- CdTe3 (Im-3m, no. 229): r2SCAN+rVV10 G-modulus 22 GPa, Young's modulus 58 GPa
- LaMg10Zn2 (Fmmm, no. 69): r2SCAN G-modulus 33.4 GPa, Young's modulus 80.3 GPa, Poisson's ratio ν 0.20, volumetric mass density 2.95 g/cm^3, bulk modulus (K) 44.8 GPa, universal anisotropy index (5G_V/G_R + K_V/K_R − 6) 0.19
- BaMnO6Ru (P312, no. 149): r2SCAN+U G-modulus 32.0 GPa, Young's modulus 86.6 GPa, Poisson's ratio ν 0.35, volumetric mass density 5.03 g/cm^3, bulk modulus (K) 92.1 GPa, universal anisotropy index (5G_V/G_R + K_V/K_R − 6) 2.7
- CaNOY (P4/mmm, no. 123): r2SCAN G-modulus 106 GPa, Young's modulus 254 GPa, Poisson's ratio ν 0.20, volumetric mass density 4.63 g/cm^3, bulk modulus (K) 143 GPa, universal anisotropy index (5G_V/G_R + K_V/K_R − 6) 0.01
- Sr3Al2SnO9 (P-3m1): r2SCAN G-modulus 80.9 GPa, Young's modulus 208 GPa, Poisson's ratio ν 0.29, volumetric mass density 5.45 g/cm^3, bulk modulus (K) 164 GPa, universal anisotropy index (5G_V/G_R + K_V/K_R − 6) 0.03
- CuInSnS4 (Imma): r2SCAN G-modulus 35.5 GPa, Young's modulus 92.5 GPa, Poisson's ratio ν 0.30, volumetric mass density 4.85 g/cm^3, bulk modulus (K) 78.5 GPa, universal anisotropy index (5G_V/G_R + K_V/K_R − 6) 0.81; vs expt.: CuInSnS4 (cubic, Fd-3m): density = 4.906 g/cm³ (calculated from X-ray cell)
- Pd2TiIn (Fm-3m): r2SCAN G-modulus 30 GPa, Young's modulus 85 GPa
- Hf2Ni3Rh3 (Pmmm, no. 47): r2SCAN G-modulus 107 GPa, Young's modulus 274 GPa
- Cu2AuGa (Pmmn): r2SCAN G-modulus 40.1 GPa, Young's modulus 110 GPa, Poisson's ratio ν 0.37, volumetric mass density 11.8 g/cm^3, bulk modulus (K) 144 GPa, universal anisotropy index (5G_V/G_R + K_V/K_R − 6) 0.14
- CuGeNO (Pmc21, no. 26): r2SCAN G-modulus 47.9 GPa, Young's modulus 119 GPa, Poisson's ratio ν 0.25, volumetric mass density 5.23 g/cm^3, bulk modulus (K) 73.1 GPa, universal anisotropy index (5G_V/G_R + K_V/K_R − 6) 2.4
- N12Sc6Ti7 (R-3, no. 148): r2SCAN G-modulus 172 GPa, Young's modulus 416 GPa
- GaLa5 (C2/m, no. 12): r2SCAN G-modulus 15 GPa, Young's modulus 38 GPa
- As4Sc3Y (Cmmm, no. 65): r2SCAN G-modulus 59.5 GPa, Young's modulus 146 GPa, Poisson's ratio ν 0.23, volumetric mass density 5.04 g/cm^3, bulk modulus (K) 88.5 GPa, universal anisotropy index (5G_V/G_R + K_V/K_R − 6) 0.37
- HfZnGa (P63/mmc): r2SCAN G-modulus 87.0 GPa, Young's modulus 213 GPa, Poisson's ratio ν 0.22, volumetric mass density 10.5 g/cm^3, bulk modulus (K) 128 GPa, universal anisotropy index (5G_V/G_R + K_V/K_R − 6) 0.25
- Ir3Rh4Zn (C2/m, no. 12): r2SCAN G-modulus 155 GPa, Young's modulus 395 GPa, Poisson's ratio ν 0.27, volumetric mass density 15.8 g/cm^3, bulk modulus (K) 290 GPa, universal anisotropy index (5G_V/G_R + K_V/K_R − 6) 0.32
- Nd2O5Si (P21/c, no. 14): r2SCAN G-modulus 53.2 GPa, Young's modulus 138 GPa, Poisson's ratio ν 0.30, volumetric mass density 5.95 g/cm^3, bulk modulus (K) 97.7 GPa, universal anisotropy index (5G_V/G_R + K_V/K_R − 6) 2.7
- Br3CuK2 (Pnma, no. 62): r2SCAN+rVV10 G-modulus 11.0 GPa, Young's modulus 28.1 GPa, Poisson's ratio ν 0.28, volumetric mass density 3.65 g/cm^3, bulk modulus (K) 21.2 GPa, universal anisotropy index (5G_V/G_R + K_V/K_R − 6) 0.16
- Co2La3N3Si2 (I4/mmm, no. 139): r2SCAN G-modulus 81.2 GPa, Young's modulus 207 GPa, Poisson's ratio ν 0.27, volumetric mass density 6.65 g/cm^3, bulk modulus (K) 151 GPa, universal anisotropy index (5G_V/G_R + K_V/K_R − 6) 0.09
- Ga2Mg7Pd2 (C2/m, no. 12): r2SCAN G-modulus 37.1 GPa, Young's modulus 93.7 GPa, Poisson's ratio ν 0.26, volumetric mass density 4.29 g/cm^3, bulk modulus (K) 66.2 GPa, universal anisotropy index (5G_V/G_R + K_V/K_R − 6) 0.47
- Ba3Fe2Ge4O14 (C2, no. 5): r2SCAN+U G-modulus 35.6 GPa, Young's modulus 94.3 GPa, Poisson's ratio ν 0.33, volumetric mass density 5.17 g/cm^3, bulk modulus (K) 88.2 GPa, universal anisotropy index (5G_V/G_R + K_V/K_R − 6) 1.2
- O8SbZr3 (P1, no. 1): r2SCAN G-modulus 77 GPa, Young's modulus 201 GPa
- CaMgIn3 (I-4m2): r2SCAN G-modulus 25.5 GPa, Young's modulus 64.1 GPa, Poisson's ratio ν 0.26, volumetric mass density 5.08 g/cm^3, bulk modulus (K) 43.8 GPa, universal anisotropy index (5G_V/G_R + K_V/K_R − 6) 0.25
- BaRuSnTc2Zr4 (P4/nmm, no. 129): r2SCAN G-modulus 36 GPa, Young's modulus 90 GPa
- trirutile O6V2W: r2SCAN G-modulus 102.5 GPa, Young's modulus 267 GPa
- PtAg3 (Pm-3m): r2SCAN G-modulus 35.9 GPa, Young's modulus 99.0 GPa, Poisson's ratio ν 0.38, volumetric mass density 13 g/cm^3, bulk modulus (K) 137 GPa, universal anisotropy index (5G_V/G_R + K_V/K_R − 6) 1.2
- C2NbO2Sc3 (P4/mmm, no. 123): r2SCAN G-modulus 159 GPa, Young's modulus 383 GPa
- Sc3Pt2Sn3 (P-62m): r2SCAN G-modulus 47.9 GPa, Young's modulus 124 GPa, Poisson's ratio ν 0.30, volumetric mass density 8.97 g/cm^3, bulk modulus (K) 101 GPa, universal anisotropy index (5G_V/G_R + K_V/K_R − 6) 0.44
- B4Co2La2Rh3 (Fmmm, no. 69): r2SCAN G-modulus 95.3 GPa, Young's modulus 244 GPa, Poisson's ratio ν 0.28, volumetric mass density 8.50 g/cm^3, bulk modulus (K) 184 GPa, universal anisotropy index (5G_V/G_R + K_V/K_R − 6) 0.06
- Rh2SbTe (P-6m2, no. 187): r2SCAN G-modulus 50.8 GPa, Young's modulus 136 GPa, Poisson's ratio ν 0.34, volumetric mass density 9.66 g/cm^3, bulk modulus (K) 144 GPa, universal anisotropy index (5G_V/G_R + K_V/K_R − 6) 0.26
- Cd4HgO5 (C2/m, no. 12): r2SCAN G-modulus 38.6 GPa, Young's modulus 106 GPa, Poisson's ratio ν 0.38, volumetric mass density 9.12 g/cm^3, bulk modulus (K) 145 GPa, universal anisotropy index (5G_V/G_R + K_V/K_R − 6) 0.26
- Mo2Nb3Ta2 (R-3m, no. 166): r2SCAN G-modulus 49 GPa, Young's modulus 135 GPa
- MnN4SrY2 (Cmcm, no. 63): r2SCAN G-modulus 75.9 GPa, Young's modulus 191 GPa, Poisson's ratio ν 0.26, volumetric mass density 5.29 g/cm^3, bulk modulus (K) 131 GPa, universal anisotropy index (5G_V/G_R + K_V/K_R − 6) 0.25